| Compound | Symmetry | Functional | Remark | Result |
|---|---|---|---|---|
| Ba2InO3Cl | P4/nmm | PBEsol | - | unit cell volume (14 atoms) 263.9 Å³ |
| SiGe | P1 | r2SCAN | - | unit cell volume 155.0 Å³; number of formula units Z 4 |
| HfSiO4 | P-421m | PBEsol | - | unit cell volume (Z = 2) 121.8 Å³ |
| CaSc$_2$Pt$_3$ | P4/mmm | HSE12s | - | unit cell volume (6 atoms) 114.3 Å³ |
| Ti$_8$CO$_4$ | P$\bar{4}$m2 | r2SCAN+rVV10 | - | unit cell volume 148.7 Å³; number of atoms in the cell 13; volume per atom 11.44 Å³ |
| monoclinic BaAgBiS3 | No. 11 | PET-OMAD-S+D3(BJ) (machine-learned potential) | - | unit cell volume 289.4 Å³; number of formula units Z 2 |
| SrGdAgTe$_3$ | Cmcm | r2SCAN+rVV10 | - | unit cell volume 741.1 Å³; number of atoms in the cell 24; volume per atom 30.88 Å³ |
| KNbMoO$_6$ | P4bm | PBEsol | - | unit cell volume 490.7 Å³; number of formula units Z 4 |
| MgZnMo$_2$N$_4$ | P$\bar{3}$m1 | r2SCAN | - | unit cell volume (8 atoms) 77.68 Å³ |
| LaSc$_2$N$_3$ | P$\bar{3}$m1 | r2SCAN+rVV10+SOC | - | unit cell volume 80.71 Å³; number of atoms in the cell 6 |
| C3H8ClNO4 | P21/c | SevenNet-l3i5+D3(BJ) (machine-learned potential) | - | unit cell volume (68 atoms) 603.5 Å³; volume per atom 8.875 Å³ |
| Sr(SH)I | P63mc | r2SCAN+rVV10 | - | unit cell volume (8 atoms) 234.4 Å³ |
| CrAsTe | Pca21 | r2SCAN | - | unit cell volume (12 atoms) 262.0 Å³; volume per atom 21.83 Å³ |
| Ca2CePaP4 | P2/m | r2SCAN | - | unit cell volume 197.4 Å³; number of formula units Z 1 |
| CuTa3O8 | C2/c | r2SCAN | - | unit cell volume 652.8 Å³; number of atoms in the cell 48 |
| AgAl | P-6m2 | EAM (force field) | doubtful: it relaxed to a cell whose proportions differ from the given one's by over 8% | unit cell volume (2 atoms) 33.70 Å³ |